DFT results

HSE06+SOC predicts that electrons in the conduction band of half-Heusler HfIrSb [F$\bar{4}$3m, cubic] has a S (300 K, doping 1e+18 cm⁻³) of -333 uV/K, a S (300 K, doping 1e+19 cm⁻³) of -154 uV/K, a S (300 K, doping 1e+20 cm⁻³) of -52 uV/K and a S (300 K, doping 1e+21 cm⁻³) of -69 uV/K.
HSE06+SOC predicts that electrons in LaYCu2O2S2 [P4mm] has a S (300 K, doping 1e+18 cm⁻³) of -385 uV/K.
r2SCAN+SOC predicts that p-type carriers in monoclinic CH$_{4}$LiO$_{3}$P [P2$_{1}$/c, monoclinic] (remark: The holes are so heavy that they may hop rather than move in bands, which the calculation assumes) has a S (300 K, doping 1e+18 cm⁻³) of 732 uV/K, a S (300 K, doping 1e+19 cm⁻³) of 533 uV/K, a S (300 K, doping 1e+20 cm⁻³) of 334 uV/K and a S (300 K, doping 1e+21 cm⁻³) of 135 uV/K.
r2SCAN+SOC gives p-type carriers in orthorhombic ordered Ba$_{0.2}$Sr$_{0.8}$S [Immm, orthorhombic] a S (300 K, doping 1e+18 cm⁻³) of 566 uV/K, a S (300 K, doping 1e+19 cm⁻³) of 372 uV/K, a S (300 K, doping 1e+20 cm⁻³) of 200 uV/K and a S (300 K, doping 1e+21 cm⁻³) of 93 uV/K.
r2SCAN+SOC gives p-type carriers in pyrostilpnite (silver thioantimonite) a S (300 K, doping 1e+18 cm⁻³) of 645 uV/K, a S (300 K, doping 1e+19 cm⁻³) of 447 uV/K, a S (300 K, doping 1e+20 cm⁻³) of 255 uV/K and a S (300 K, doping 1e+21 cm⁻³) of 80 uV/K.
r2SCAN+SOC predicts that p-type carriers in trigonal BaMg$_{2}$P$_{2}$ [P$\bar{3}$m1, trigonal] has a S (300 K, doping 1e+18 cm⁻³) of 563 uV/K, a S (300 K, doping 1e+19 cm⁻³) of 367 uV/K, a S (300 K, doping 1e+20 cm⁻³) of 191 uV/K and a S (300 K, doping 1e+21 cm⁻³) of 66 uV/K.
r2SCAN+SOC predicts that p-type carriers in monoclinic germanium(IV) sulfate (Ge(SO$_{4}$)$_{2}$) [C2/c, monoclinic] (remark: The holes are so heavy that they may hop rather than move in bands, which the calculation assumes) has a S (300 K, doping 1e+18 cm⁻³) of 806 uV/K, a S (300 K, doping 1e+19 cm⁻³) of 607 uV/K, a S (300 K, doping 1e+20 cm⁻³) of 409 uV/K and a S (300 K, doping 1e+21 cm⁻³) of 211 uV/K.
HSE06+SOC gives holes in CaSc2S4 [Pnma] a S (300 K, doping 1e+18 cm⁻³) of 494 uV/K, a S (300 K, doping 1e+19 cm⁻³) of 297 uV/K, a S (300 K, doping 1e+20 cm⁻³) of 118 uV/K and a S (300 K, doping 1e+21 cm⁻³) of 41 uV/K.
r2SCAN+SOC predicts that p-type carriers in trigonal Ba$_{3}$Hf$_{2}$TiO$_{9}$ [P$\bar{3}$m1, trigonal] has a S (300 K, doping 1e+18 cm⁻³) of 745 uV/K, a S (300 K, doping 1e+19 cm⁻³) of 547 uV/K, a S (300 K, doping 1e+20 cm⁻³) of 350 uV/K and a S (300 K, doping 1e+21 cm⁻³) of 164 uV/K.
r2SCAN+SOC gives p-type carriers in rhombohedral caesium hexafluorobromate (CsBrF$_{6}$) [R$\bar{3}$, rhombohedral] (remark: The holes are so heavy that they may hop rather than move in bands, which the calculation assumes) a S (300 K, doping 1e+18 cm⁻³) of 806 uV/K, a S (300 K, doping 1e+19 cm⁻³) of 608 uV/K, a S (300 K, doping 1e+20 cm⁻³) of 409 uV/K and a S (300 K, doping 1e+21 cm⁻³) of 211 uV/K.
r2SCAN+SOC gives p-type carriers in monoclinic Sr$_{2}$CaMgSe$_{4}$ [P2/m, monoclinic] a S (300 K, doping 1e+18 cm⁻³) of 465 uV/K, a S (300 K, doping 1e+19 cm⁻³) of 277 uV/K, a S (300 K, doping 1e+20 cm⁻³) of 126 uV/K and a S (300 K, doping 1e+21 cm⁻³) of 37 uV/K.
r2SCAN+SOC gives holes in RbNaMgP2O7 [Cmc21] a S (300 K, doping 1e+18 cm⁻³) of 747 uV/K, a S (300 K, doping 1e+19 cm⁻³) of 548 uV/K, a S (300 K, doping 1e+20 cm⁻³) of 349 uV/K and a S (300 K, doping 1e+21 cm⁻³) of 143 uV/K.
HSE predicts that electron carriers in B2 Dy1 Ir3 [No. 191] has a S (300 K, doping 1e+18 cm⁻³) of -6 uV/K, a S (300 K, doping 1e+19 cm⁻³) of -6 uV/K, a S (300 K, doping 1e+20 cm⁻³) of -6 uV/K and a S (300 K, doping 1e+21 cm⁻³) of -7 uV/K.
r2SCAN+SOC gives p-type carriers in tetragonal lanthanum oxyfluoride [P4/nmm, tetragonal] a S (300 K, doping 1e+18 cm⁻³) of 764 uV/K, a S (300 K, doping 1e+19 cm⁻³) of 566 uV/K, a S (300 K, doping 1e+20 cm⁻³) of 368 uV/K and a S (300 K, doping 1e+21 cm⁻³) of 180 uV/K.
r2SCAN+SOC gives holes in LiBa2Si3 [Fddd] (remark: The undoped crystal's own electrons and holes change the coefficient by 10 μV/K or more up to 10¹⁹ per cm³ at 300 K, up to 10²⁰ at 600 K and up to 10²¹ at 900 K, and the second set's often at heavier doping and lower temperature too. Those values, of which some even have their sign reversed, hang on the gap, and on giving electrons and holes the same relaxation time. r2SCAN usually makes a gap too narrow. HSE06 gives these bands a gap of 0.34 eV) a S (300 K, doping 1e+19 cm⁻³) of 382 uV/K, a S (300 K, doping 1e+20 cm⁻³) of 224 uV/K and a S (300 K, doping 1e+21 cm⁻³) of 53 uV/K.
HSE06+SOC predicts that electrons in the conduction band of tetragonal ordered Cd$_{0.5}$Zn$_{0.5}$S [P$\bar{4}$m2, tetragonal] has a S (300 K, doping 1e+18 cm⁻³) of -280 uV/K, a S (300 K, doping 1e+19 cm⁻³) of -111 uV/K and a S (300 K, doping 1e+20 cm⁻³) of -29 uV/K.
HSE06+SOC gives p-type carriers in monoclinic Ag$_{3}$In(PO$_{4}$)$_{2}$ [C2/m, monoclinic] a S (300 K, doping 1e+18 cm⁻³) of 703 uV/K, a S (300 K, doping 1e+19 cm⁻³) of 505 uV/K, a S (300 K, doping 1e+20 cm⁻³) of 309 uV/K and a S (300 K, doping 1e+21 cm⁻³) of 128 uV/K.
r2SCAN+SOC predicts that holes in Ba2As6O11 [P1] (remark: The holes are so heavy that they may hop rather than move in bands, which the calculation assumes) has a S (300 K, doping 1e+18 cm⁻³) of 678 uV/K, a S (300 K, doping 1e+19 cm⁻³) of 480 uV/K, a S (300 K, doping 1e+20 cm⁻³) of 284 uV/K and a S (300 K, doping 1e+21 cm⁻³) of 96 uV/K.
HSE06+SOC predicts that p-type carriers in brannerite-type zinc metavanadate has a S (300 K, doping 1e+18 cm⁻³) of 621 uV/K, a S (300 K, doping 1e+19 cm⁻³) of 424 uV/K, a S (300 K, doping 1e+20 cm⁻³) of 232 uV/K and a S (300 K, doping 1e+21 cm⁻³) of 81 uV/K.
HSE06+SOC gives electrons in the conduction band of monoclinic Sr$_{4}$Ti$_{5}$Si$_{4}$O$_{22}$ [C2/m, monoclinic] a S (300 K, doping 1e+18 cm⁻³) of -521 uV/K, a S (300 K, doping 1e+19 cm⁻³) of -323 uV/K, a S (300 K, doping 1e+20 cm⁻³) of -128 uV/K and a S (300 K, doping 1e+21 cm⁻³) of -16 uV/K.
HSE06+SOC gives holes in ScIr3Si7 [R-3c] a S (300 K, doping 1e+18 cm⁻³) of -38 uV/K, a S (300 K, doping 1e+19 cm⁻³) of -11 uV/K and a S (300 K, doping 1e+20 cm⁻³) of 37 uV/K.
HSE06+SOC gives electrons in the conduction band of triclinic ordered GeSe$_{0.875}$S$_{0.125}$ [P$\bar{1}$, triclinic] a S (300 K, doping 1e+18 cm⁻³) of -526 uV/K, a S (300 K, doping 1e+19 cm⁻³) of -335 uV/K, a S (300 K, doping 1e+20 cm⁻³) of -172 uV/K and a S (300 K, doping 1e+21 cm⁻³) of -27 uV/K.
r2SCAN+SOC predicts that electrons in the conduction band of monoclinic Hg$_{3}$TeSe$_{2}$ [Cc, monoclinic] (remark: The undoped crystal's own electrons and holes change the coefficient by 10 μV/K or more up to 10¹⁸ per cm³ at 300 K, up to 10¹⁹ at 600 K and up to 10¹⁹ at 900 K, and the second set's often at heavier doping and lower temperature too. Those values hang on the gap, and on giving electrons and holes the same relaxation time. r2SCAN can close a real gap. HSE06 gives these bands a gap of 0.01 eV) has a S (300 K, doping 1e+18 cm⁻³) of -68 uV/K, a S (300 K, doping 1e+19 cm⁻³) of -81 uV/K and a S (300 K, doping 1e+20 cm⁻³) of -24 uV/K.
HSE06+SOC gives electrons in Sn4TeS3 [Pm] a S (300 K, doping 1e+18 cm⁻³) of -480 uV/K, a S (300 K, doping 1e+19 cm⁻³) of -287 uV/K, a S (300 K, doping 1e+20 cm⁻³) of -123 uV/K and a S (300 K, doping 1e+21 cm⁻³) of -44 uV/K.
HSE06+SOC predicts that electrons in the conduction band of orthorhombic Sr$_{5}$CaAl$_{2}$O$_{8}$F$_{2}$ [Fmm2, orthorhombic] has a S (300 K, doping 1e+18 cm⁻³) of -378 uV/K, a S (300 K, doping 1e+19 cm⁻³) of -190 uV/K and a S (300 K, doping 1e+20 cm⁻³) of -56 uV/K.
HSE06+SOC gives electron carriers in Ag2 Cu1 Ta1 Te4 [No. 111] a S (300 K, doping 1e+18 cm⁻³) of -582 uV/K, a S (300 K, doping 1e+19 cm⁻³) of -385 uV/K, a S (300 K, doping 1e+20 cm⁻³) of -198 uV/K and a S (300 K, doping 1e+21 cm⁻³) of -73 uV/K.
HSE06+SOC predicts that p-type carriers in ottemannite tin sesquisulfide has a S (300 K, doping 1e+18 cm⁻³) of 540 uV/K, a S (300 K, doping 1e+19 cm⁻³) of 344 uV/K, a S (300 K, doping 1e+20 cm⁻³) of 161 uV/K and a S (300 K, doping 1e+21 cm⁻³) of 29 uV/K.
HSE06+SOC predicts that p-type carriers in monoclinic AgAuO$_{2}$ [P2$_{1}$/c, monoclinic] has a S (300 K, doping 1e+18 cm⁻³) of 540 uV/K, a S (300 K, doping 1e+19 cm⁻³) of 344 uV/K, a S (300 K, doping 1e+20 cm⁻³) of 167 uV/K and a S (300 K, doping 1e+21 cm⁻³) of 87 uV/K.
HSE06+SOC gives electrons in the conduction band of orthorhombic LaOS [Cmce, orthorhombic] a S (300 K, doping 1e+18 cm⁻³) of -678 uV/K, a S (300 K, doping 1e+19 cm⁻³) of -480 uV/K, a S (300 K, doping 1e+20 cm⁻³) of -287 uV/K and a S (300 K, doping 1e+21 cm⁻³) of -116 uV/K.
HSE06+SOC predicts that electrons in the conduction band of orthorhombic SnBrCl [Pnma, orthorhombic] has a S (300 K, doping 1e+18 cm⁻³) of -554 uV/K, a S (300 K, doping 1e+19 cm⁻³) of -357 uV/K, a S (300 K, doping 1e+20 cm⁻³) of -168 uV/K and a S (300 K, doping 1e+21 cm⁻³) of -30 uV/K.
r2SCAN+SOC predicts that electrons in the conduction band of monoclinic RbLu(SO$_{4}$)$_{2}$ [P2/c, monoclinic] has a S (300 K, doping 1e+18 cm⁻³) of -405 uV/K, a S (300 K, doping 1e+19 cm⁻³) of -214 uV/K and a S (300 K, doping 1e+20 cm⁻³) of -61 uV/K.
HSE06+SOC predicts that holes in MgPdPt2O6 [Cmmm] has a S (300 K, doping 1e+18 cm⁻³) of 644 uV/K, a S (300 K, doping 1e+19 cm⁻³) of 446 uV/K, a S (300 K, doping 1e+20 cm⁻³) of 254 uV/K and a S (300 K, doping 1e+21 cm⁻³) of 85 uV/K.